O6Pb2TcZn (space group I4/m, No. 87) by MACE-MPA-0 (machine-learned potential) → frequency of the lowest Γ-point optical mode (negative values denote imaginary frequencies) -81.40 cm-1
Cu3SSe3Ta (space group R3m, No. 160) by r2SCAN meta-GGA → energy above hull (E_hull) 0.0 meV/atom, cohesive energy 4.40 eV atom⁻¹, theoretical density 5.98 g/cm^3, SOC-corrected formation energy -0.631 eV atom⁻¹
HHf2N (space group P-3m1, No. 164) by DFT (PBEsol) → ΔEf -1.2 eV atom⁻¹
Br4CsKPd (space group Pmmm, No. 47) by r2SCAN+rVV10 → hole effective mass along the a axis 2.4 m_0, mh* along b 6.0 m_0, mh* along c 20 m_0
SrGa3Al (space group I4mm) by r2SCAN meta-GGA → shear modulus 27.3 GPa, Young's modulus (Y) 70.6 GPa, Poisson ratio 0.30, theoretical density 5.05 g/cm^3, bulk modulus B 57.2 GPa, Ranganathan–Ostoja-Starzewski anisotropy index 0.35
LaSi3V (space group P63/mmc, No. 194) by r2SCAN meta-GGA → volume dependence of the magnetic moment, ∂ln m/∂ln V 3.69, bulk modulus B 93.8 GPa
Ta2VCr3 (space group R-3m) by r2SCAN meta-GGA → average Ta Bader charge 0.60 e, average V Bader charge 0.32 e, average Cr Bader charge -0.51 e
Mn3Si (space group Pm-3n, No. 223), ferromagnetic order by DFT (PBEsol) → DOS within ~0.2 eV of EF 1.392 states/eV per atom, spin polarization P close to the Fermi level 36.22 %, max. atomic spin moment ms 0.536 Bohr magnetons [measured: Mn3Si (DO3, Fm-3m): ordered moment 0.19 μB (for Mn, A,C site)]